Task: estimate the DFT (r2SCAN) result for the (10-11) facet of Co2Ta9S6 (space group P-62m, #189) (terminated by Ta (out of TaS), with S (out of TaS) and Ta beneath).
Answer: vacuum work function 3.67 eV

Task: estimate the r2SCAN+U result for CaPbV2O8 (space group Pnnm, #58).
Answer: mean atomic volume 14.7 Å³ per atom

Q: What does DFT (r2SCAN) give for CaRhAs2 (space group I4/mmm, #139)?
A: The mean atomic volume is 20.1 Å³ per atom.

Task: estimate the hybrid DFT (HSE06) result for Sr2AcPaSb4 (space group P2/m, #10).
Answer: calculated minimum vertical gap between the valence and conduction bands 0.55 eV, calculated band gap in the presence of spin-orbit coupling 0.36 eV and calculated SOC-corrected minimum direct gap 0.36 eV

Q: What does DFT (r2SCAN) give for Cu2Fe3CrO8 (space group P222_1, #17)?
A: The highest magnetic moment on any atom is 3.72 μB, the magnetic polarization J is 0.00 T and the energy by which FM order is favored over the best competing order is -216 meV per magnetic atom.

Q: What does r2SCAN+rVV10 give for BaGeS3 (space group P21/c)?
A: The pressure derivative of the band gap is -45.9 meV/GPa, the calculated band-gap deformation potential dE_g/d ln V is 1.73 eV, the calculated slope of the minimum direct gap vs. ln(V/V0) is 1.51 eV and the bulk modulus of elasticity is 37.6 GPa.

Task: estimate the r2SCAN+rVV10 result for Cs2GeB4S9 (space group C2, #5).
Answer: ΔHf -0.79 eV/atom

Task: estimate the r2SCAN+U result for FrMnF4 (space group P4/n).
Answer: Vzz at the Mn nucleus 1.74 ×10²¹ V/m², asymmetry parameter η of the Mn EFG tensor 0.78, magnitude of the Mn quadrupole coupling constant 13.9 MHz and highest Mn NQR frequency 3.80 MHz

Task: estimate the DFT (r2SCAN) result for ordered Hf0.2Zr0.8Zn (space group P4/mmm, #123).
Answer: compression modulus 117 GPa

Task: estimate the hybrid DFT (HSE06) result for B on Si's site next to Ga on Si's site in diamond cubic Si (space group Fd-3m).
Answer: E_bind ((B_Si–Ga_Si)^{×} formed from B_Si′ + Ga_Si′ + 2 h⁺, energy cost of separating the pair) 0.20 eV, E_bind ((B_Si–Ga_Si)′ formed from B_Si′ + Ga_Si′ + h⁺, energy cost of separating the pair) -0.02 eV and E_bind ((B_Si–Ga_Si)′′ formed from B_Si′ + Ga_Si′, energy cost of separating the pair) -0.42 eV

Q: What does r2SCAN+rVV10 with HSE06 band edges give for Pnnm RuSb2(010) on P-4m2 AlInAs2(100) [zincblende (110)]?
A: The VBO (film relative to the substrate) is -0.0849 eV and the CBO (film relative to the substrate) is -0.961 eV.

Task: estimate the optB86b-vdW result for germanium selenide (space group P2_1/m, #11).
Answer: magnetization M 0.00 μB per atom

Q: What does DFT (r2SCAN) give for Th2Mn3Co (space group P6_3/mmc, #194)?
A: The mass per unit volume is 10.09 g cm⁻³, the ΔE vs. competing phases is 85 meV/atom, the E_coh is 4.42 eV/atom and the Fermi-level density of states is 0.69 per eV per atom.

Task: estimate the hybrid DFT (HSE06) result for TlCu6O8Br (space group Fm-3m).
Answer: calculated Eg 0.00 eV

Task: estimate the DFT (PBEsol) result for Co3AgCu3 (space group Imm2, #44).
Answer: ΔHf 0.19 eV/atom

Q: What does DFT (r2SCAN) give for SrPdAl4 (space group Cmcm)?
A: The ε″ (interband, 0.5 eV) is 65, the ε″ (interband, 0.75 eV) is 55, the ε″ (interband, 1 eV) is 38, the ε″ (interband, 1.25 eV) is 34, the ε″ (interband, 1.5 eV) is 26 and the ε″ (interband, 2 eV) is 22.

Task: estimate the r2SCAN+rVV10 result for C8H12N12 (space group P21/c).
Answer: compression modulus 15 GPa

Task: estimate the DFT (r2SCAN) result for Ni5SnSi (space group P4/mmm, #123).
Answer: calculated band gap in the presence of spin-orbit coupling 0.00 eV

Task: estimate the DFT (r2SCAN) result for Na2CaSnSTe3 (space group Cm, #8) (biaxially strained by +2% in the (100) plane).
Answer: static dielectric constant ε0 7.0

Q: What does r2SCAN+rVV10 give for BaAuAs2 (space group Cmcm)?
A: The density of states at the Fermi energy is 0.37 per eV per atom.

Q: What does HSEsol give for HfAuAl (space group P6_3/mmc, #194) (remark: doubtful: it includes the strain energy of another functional's geometry)?
A: The E − E(F-43m) is 2.15 meV/atom.

Q: What does DFT (r2SCAN) give for YBe13 (space group Fm-3c, #226)?
A: The ε′(633 nm) is 3.9 and the ε2 at 633 nm is 17.

Q: What does DFT (r2SCAN) give for HgZnS2 (space group Cm) (remark: signs depend on the cell's orientation)?
A: The e11 component of the piezoelectric stress tensor is 0.47 C/m2, the e12 component of the piezoelectric stress tensor is -0.18 C/m2, the e13 component of the piezoelectric stress tensor is -0.28 C/m2, the e15 component of the piezoelectric stress tensor is 0.21 C/m2, the e24 component of the piezoelectric stress tensor is -0.40 C/m2 and the e26 component of the piezoelectric stress tensor is -0.20 C/m2.

Q: What does rigid-ion Morse (force field) give for BaAl2Sn2O8 (space group P-3, #147)?
A: The compression modulus is 63 GPa.